Simulation summary

Compound  Space group  Theory  Result
tetragonal NaAlPb  P4/nmm, tetragonal  SevenNet-l3i5 (machine-learned potential)  cell volume (Z = 2) 162.4 Å³
orthorhombic PtBi2  Pbca, orthorhombic  r2SCAN+rVV10  cell volume 621.4 Å³; number of atoms in the cell 24
hexagonal ZrPtAl  P-62m, hexagonal  HSE12s  cell volume 158.4 Å³; number of formula units Z 3
monoclinic HfTe2O6  C2/m, monoclinic  r2SCAN  cell volume 278.8 Å³; number of atoms in the cell 18; volume per atom 15.49 Å³
Ba2CaB2O6  R-3m  r2SCAN  cell volume (hexagonal axes, Z = 3) 456.3 Å³
hexagonal CaAl2O4  P6322, hexagonal  r2SCAN  cell volume (14 atoms) 186.1 Å³
KLiPdS2  C2/m  r2SCAN+rVV10  cell volume (20 atoms) 411.0 Å³
RhPdZnGa  F-43m  PET-MAD-S 1.6 (machine-learned potential)  cell volume (Z = 4) 219.0 Å³
rock salt InN  -  PBEsol  cell volume (Z = 4) 99.96 Å³
orthorhombic Mg3ZnSe4  Amm2, orthorhombic  PBEsol  cell volume 421.3 Å³; number of atoms in the cell 16
orthorhombic GaAs3O6  Cmc21, orthorhombic  r2SCAN+U  cell volume 620.4 Å³; number of formula units Z 4
orthorhombic W2VB4  Immm, orthorhombic  PBEsol  cell volume 128.7 Å³; number of atoms in the cell 14; volume per atom 9.196 Å³
tetragonal ScAl2Si  I-4m2, tetragonal  r2SCAN  cell volume (8 atoms) 131.0 Å³; volume per atom 16.38 Å³
cinnabar HgTe  -  rVV10  cell volume 196.8 Å³; number of formula units Z 3
monoclinic Nb2Mn2Al  C2/m, monoclinic  r2SCAN  cell volume 767.0 Å³; number of formula units Z 10
WVGe4  F222  PBE  cell volume (Z = 4) 368.8 Å³
tetragonal Cu2ZnPbSe4  I-4, tetragonal  PBEsol  cell volume 374.1 Å³; number of atoms in the cell 16; volume per atom 23.38 Å³
tetragonal IrIn6  P4/mmm, tetragonal  MACE-MPA-0 (machine-learned potential)  cell volume 173.5 Å³; number of atoms in the cell 7
monoclinic Ti2Nb4Ni9  Cm, monoclinic  MACE-MPA-0 (machine-learned potential)  cell volume 403.9 Å³; number of atoms in the cell 30
rhombohedral ScIn2GaO6  R3, rhombohedral  PBEsol  cell volume (hexagonal axes, 30 atoms) 350.9 Å³
monoclinic LuS2  C2/m, monoclinic  r2SCAN  cell volume 282.4 Å³; number of formula units Z 4
monoclinic RuPt5  C2/m, monoclinic  r2SCAN  cell volume 179.8 Å³; number of atoms in the cell 12
orthorhombic HgSnSe  Cmme, orthorhombic  PBEsol  cell volume 308.8 Å³; number of atoms in the cell 12
Li4RhTa7O22  C2  r2SCANh  cell volume 801.7 Å³; number of atoms in the cell 68
tetragonal K2Ca2SbBi  P4mm, tetragonal  LDA  cell volume 220.4 Å³; number of atoms in the cell 6
cubic BaZrO3  Pm-3m, cubic  RPBE  cell volume (Z = 1) 77.80 Å³
orthorhombic Ir2Te2IBr  Pmm2, orthorhombic  r2SCAN+rVV10  cell volume (6 atoms) 161.7 Å³
tetragonal Y2Ni4AsP3  P-4m2, tetragonal  r2SCAN  cell volume 145.8 Å³; number of atoms in the cell 10
tetragonal VFePt3Ni3  P-4m2, tetragonal  PBE  cell volume 105.3 Å³; number of formula units Z 1; volume per atom 13.16 Å³
B2 TaW  -  PBEsol  cell volume 33.07 Å³; number of formula units Z 1; volume per atom 16.54 Å³
rock-salt CaTe  Fm-3m  r2SCAN-L  cell volume (Z = 4) 257.0 Å³; volume per atom 32.12 Å³
monoclinic Lu4InGaN6  P2/m, monoclinic  PET-OMat-S (machine-learned potential)  cell volume 153.1 Å³; number of formula units Z 1